Computed values

When LaBa<sub>3</sub>S<sub>4</sub> (P2/c) is calculated with r2SCAN+rVV10, the bulk modulus B is 55 GPa.

When fluorite-type In<sub>2</sub>Au is calculated with r2SCAN+rVV10, the enthalpy of formation is -0.29 eV per atom. In experiments on In2Au (Fm-3m), the formation enthalpy is -18 kcal/mol, or -0.26 eV/atom (298.15 K).

We ran r2SCAN+U on WLiO<sub>3</sub> (C2/m) and found that its nearest-neighbour W–O distance is 1.89 Å and its nearest-neighbour Li–O distance is 1.95 Å.

We ran r2SCAN+rVV10 on GaLaBa<sub>2</sub>S<sub>5</sub> (Cmc2<sub>1</sub>) and found that its nearest-neighbour Ga–S distance is 2.21 Å, its nearest-neighbour La–S distance is 2.76 Å and its nearest-neighbour Ba–S distance is 3.12 Å.

When quadruple perovskite Cu3ErFe4O12 is calculated with r2SCAN+U, the enthalpy of formation is -1.57 eV per atom.

We ran BEEF-vdW on CrPt2Ag (P4/mmm) and found that its net magnetization is 0.00 μ_B/atom.

When Fe<sub>2</sub>ZnO<sub>4</sub> (I4<sub>1</sub>/amd) is calculated with WC, the average DOS within approximately ±0.4 eV of the Fermi level is 0.629 states/eV per atom and the highest spin magnetic moment among all atomic sites is 3.511 Bohr magnetons. In the lab, Fe2ZnO4 (Fd-3m) shows an ordered moment of 4 μB (for Fe, 4.2 K).

When Hf2ZrFeCu2Al3 (Amm2) is calculated with DFT-r2SCAN, the ω<sub>p</sub> is 1.86 eV, the √⟨v_F²⟩ is 1.73 ×10⁵ m/s, the ρ<sub>0</sub> × λ is 26.9 ×10⁻¹⁶ Ω m², the minimum unscreened plasma frequency is 1.77 eV, the largest intraband plasma frequency is 1.92 eV and the figure of merit ρλ along the optimal transport axis is 24.2 ×10⁻¹⁶ Ω m².